DFT results

## PuI₄O₁₂ (P4₂/n)
r2SCAN+rVV10 results
magnitude of m_s(Pu) with SOC: 3.48 Bohr magnetons
net μ_spin (SOC): 3.85 μB per formula unit

## Sr3CaIr8 (R3m)
r²SCAN results
magnitude of m_s(Ir) with SOC: 0.08 Bohr magnetons
net μ_spin (SOC): 0.63 μB per formula unit

## Ga₂Au₂HfLa (P6̄m2)
r²SCAN results
magnitude of m_s(La) with SOC: 0.17 Bohr magnetons
net μ_spin (SOC): 0.70 μB per formula unit

## Bi₂CeCs₃Se₆ (C2/m)
r2SCAN+rVV10 results
magnitude of m_s(Ce) with SOC: 1.01 Bohr magnetons
net μ_spin (SOC): 0.99 μB per formula unit

## SnWTi₆ (Amm2)
r²SCAN results
magnitude of m_s(W) with SOC: 0.18 Bohr magnetons

## TaFeRh6 (P4/mmm)
r²SCAN results
magnitude of m_s(Fe) with SOC: 3.42 Bohr magnetons
magnitude of m_s(Rh) with SOC: 0.15 Bohr magnetons
net μ_spin (SOC): 4.02 μB per formula unit

## FeHfSc₂ (Pnma)
r²SCAN results
magnitude of m_s(Fe) with SOC: 1.58 Bohr magnetons

## LaCoSn5 (P4/mmm)
r²SCAN results
magnitude of m_s(Co) with SOC: 1.10 Bohr magnetons

## YbCrO3 (Pnma)
r²SCAN results
magnitude of m_s(Yb) with SOC: 0.76 Bohr magnetons
magnitude of m_s(Cr) with SOC: 2.25 Bohr magnetons

## Pu₃CrK₄S₈ (R3̄m)
r2SCAN+rVV10 results
magnitude of m_s(Cr) with SOC: 3.10 Bohr magnetons
magnitude of m_s(Pu) with SOC: 4.51 Bohr magnetons
net μ_spin (SOC): 17.56 μB per formula unit

## Am₃CmV₄O₁₆ (C222)
r²SCAN results
magnitude of m_s(Am) with SOC: 5.23 Bohr magnetons
absolute local spin moment on curium including SOC: 6.26 Bohr magnetons
net μ_spin (SOC): 1.02 μB per formula unit

## NpK₄F₁₀ (I4/m)
r²SCAN results
magnitude of m_s(Np) with SOC: 1.10 Bohr magnetons
net μ_spin (SOC): 0.90 μB per formula unit